Within r2SCAN, Sr2LaSi [P21/c] is found to have a density of 3.46 g cm⁻³, an energy relative to competing phases of 30 meV/atom, a cohesion energy of 3.44 eV atom⁻¹ and a total DOS at the Fermi energy of 0.60 per eV per atom.